Q: What does r²SCAN give for InGa3N4 (space group Pmm2) (at 8 GPa)?
A: The lattice constant a is 3.217 Å, the lattice constant b is 6.480 Å, the lattice constant c is 4.564 Å, the density is 6.634 g/cm³, the mean distance to the nearest neighbour is 1.949 Å and the shortest distance from Ga to its first shell of neighbours is 1.919 Å.

Q: What does r²SCAN give for Fe4NiPt5 (space group P4/mmm)?
A: The sizes of spin moments (with spin-orbit coupling, Fe) is 3.28 μB, the sizes of spin moments (with spin-orbit coupling, Ni) is 0.95 μB, the sizes of spin moments (with spin-orbit coupling, Pt) is 0.39 μB and the net spin moment (with spin-orbit coupling) is 15.42 μB per formula unit.

Q: What does r²SCAN give for Ba4Bi2O (space group I4mm) (constrained to the Sr4Bi2O lattice)?
A: The mean distance to the nearest neighbour is 2.888 Å and the mean distance from the Ba site to its first shell of neighbours is 3.316 Å.

Task: estimate the r²SCAN result for Sr2Cu3ZnGe4 (space group P-4m2) (remark: metallic, and in good metals electrons carry most of the heat).
Answer: bulk over shear modulus 1.89, longitudinal sound speed 4.53 km/s, transverse sound speed 2.52 km/s, mean sound speed 2.81 km/s, Debye temperature 315 K and minimum lattice thermal conductivity 0.75 W/(m K)

Task: estimate the r2SCAN shifted to the HSE06 gap result for BaScHO2 (space group P3_221).
Answer: refractive index at 589 nm (across c) 2.05 and refractive index at 589 nm (along c) 2.09

Task: estimate the r²SCAN result for Al6Ge5 (space group R-3c) (at 300 K).
Answer: frequency below which heat is carried (50%) 40 cm-1 and frequency below which heat is carried (90%) 94 cm-1

Task: estimate the r2SCAN+rVV10 result for F-43m ZnTe(110) on P6222 CrSi2(10-10).
Answer: shortest distance across 2.48 Å

Task: estimate the r2SCAN+U result for Ba6Y2Fe4O15 (space group P2/c).
Answer: electron mass (along a) 49 m_e

Q: What does r2SCAN with HSE06 band edges give for Li on Be's site in Be2SnSiAs4 (space group I-4) (site 2c at 0 0.5 0.25, in the growth that favours it most)?
A: The formation energy with Fermi level in mid gap is 0.35 eV.

Q: What does r2SCAN+rVV10 with HSE06 band edges give for a film of cubic HfMo2(111) on hexagonal Ca5P3O12F(0001) (remark: this method failed a lab check: a barrier's change between two metals on one substrate)?
A: The electron barrier is 2.67 eV and the hole barrier is 4.87 eV.

Q: What does r²SCAN give for ScPd2Al3 (space group P6/mmm)?
A: The resistivity times mean free path along worst axis is 14.6 ×10⁻¹⁶ Ω m².

Q: What does DD-RSH-CAM give for an arsenic vacancy (V_As) in Ga4SbAs3 (space group P-43m) (remark: further charges may be stable)?
A: The transition level above valence band (+1/-1) is 0.37 eV and the transition level below conduction band (+1/-1) is 0.53 eV.

Q: What does r²SCAN give for CaMnRhGe2 (space group I-4m2)?
A: The quadrupole coupling size (Ge) is 27.9 MHz and the highest NQR line (Ge) is 4.38 MHz.

Task: estimate the PET-OMat-S (machine-learned potential) result for Ag2Al (space group P2_1/m).
Answer: formation energy -0.1 eV/atom

Task: estimate the HSEsol+SOC result for MgZnTe2 (space group I-42d) ((110)-plane biaxial strain: +0.5%).
Answer: lowest optical phonon at the zone centre (negative if imaginary) 55.84 cm⁻¹

Q: What does r2SCAN+rVV10 give for Pb(111) on top of MnP-type PdSi(111)?
A: The work of separation is 1.39 J/m², the work of adhesion (at most twice the metal's surface energy) is 0.93 J/m², the contact angle is 0 degrees and the spacing is 1.89 Å.

Task: estimate the r2SCAN+U result for NiIrF6 (space group P-31c).
Answer: field gradient's asymmetry (Ni) 0.00, field gradient Vzz (F) 18.1 ×10²¹ V/m² and field gradient's asymmetry (F) 0.12

Task: estimate the HSE06 result for Fr2Rb4IBr5 (space group C2/m).
Answer: calculated band gap 4.7 eV

Task: estimate the r²SCAN result for LiHgPO4 (space group P-42_1m).
Answer: largest shear thickness coupling k2 1.5 %, largest clamped film e31f 0.19 C/m² and largest harvesting figure 0.51 GPa

Q: What does HSE06 give for the (20-1) alpha-MnC2O4·2H2O surface (2 H termination above O and MnC2O4, from the bulk band edges)?
A: The surface electron affinity is 1.6 eV.

Q: What does MS-PBEl give for Ti3O (space group R32)?
A: The density of states within about 0.4 eV of the Fermi level is 0.687 states/eV per atom.

Task: estimate the r2SCAN+rVV10 result for KGe2Cl6 (space group C2/m).
Answer: width of hyperbolic range 2.34 eV and mean interband ε2 from 800 to 2500 nm 0.00

Q: What does r²SCAN give for the (10-11) Zr5Sn4 surface (space group P6_3/mcm)?
A: The surface energy is 1.5 J/m2.

Q: What does PBEsol give for calcite (calcium carbonate)?
A: The shear modulus (Hill average) is 32.59 GPa, the Young's modulus (Hill average) is 86.24 GPa, the elastic constant C11 is 156.8 GPa, the elastic constant C12 is 64.80 GPa and the elastic constant C13 is 59.79 GPa.
When it is measured, the shear modulus is 32 GPa (calcite, isotropic polycrystal average), the Young's modulus is 88.3 GPa (polycrystal, pressed powder compact, 8 um particles, extrapolated to zero porosity, beam bending), the C11 is 144 GPa (calcite), the C12 is 57.9 GPa (calcite) and the C13 is 51.1 GPa (calcite).

Q: What does r2SCAN+rVV10 give for rhombohedral GaF3(10-14) on top of cubic SrTiO3(110)?
A: The work of separation is 2.04 J/m², the shortest distance across is 1.79 Å and the interface dipole is 2.92 eV.

Q: What does LDA give for ZrTa2Ir2Ga2 (space group R-3m)?
A: The density of states within about 0.2 eV of the Fermi level is 0.338 states/eV per atom.

Task: estimate the r2SCAN+rVV10 result for hexagonal Cd(0001) on top of orthorhombic YScO3(100) (remark: this method failed a lab check: work of separation).
Answer: work of separation 0.71 J/m²

Task: estimate the r2SCAN+rVV10 result for SmDyBr3 (space group C2/m).
Answer: distance to the next valence band 0.14 eV

Task: estimate the SevenNet-l3i5 (machine-learned potential) result for ScAg2O4 (space group I4_1/a) (remark: without LO-TO splitting).
Answer: highest zone-center phonon frequency 533 cm-1

Q: What does r2SCAN+SOC give for TiV2Ga3 (space group Cmmm) (+2.4% uniaxial deformation along [010], cell otherwise fixed)?
A: The density of states within about 0.2 eV of the Fermi level is 0.504 states/eV per atom, the energy relative to the unstrained cell is 5.105 meV/atom and the uniaxial stress, positive in tension is 4.754 GPa.

Q: What does BEEF-vdW give for a sheet of InGa5Te4S2 (space group Cm) (2 layers) (remark: doubtful)?
A: The surface electron affinity is 4.3 eV.

Q: What does r2SCAN+rVV10 give for CuTe3 (space group R-3m)?
A: The states at the Fermi level per eV per atom of its element (Cu 3d) is 0.13, the states at the Fermi level per eV per atom of its element (Te 5s) is 0.026 and the states at the Fermi level per eV per atom of its element (Te 5p) is 0.54.